TaNbN (P3m1); LDA; unit-cell volume 39.23 Å³; number of formula units Z 1; volume per atom 13.08 Å³
Ba5Pd2Au (No. 140); r2SCAN; unit-cell volume (Z = 4) 1158 Å³
C49 TiSi2; PBEsol; unit-cell volume 167.0 Å³; number of atoms in the cell 12; volume per atom 13.91 Å³
La2ScTe2S2 (No. 139); r²SCAN+rVV10; unit-cell volume (Z = 2) 380.1 Å³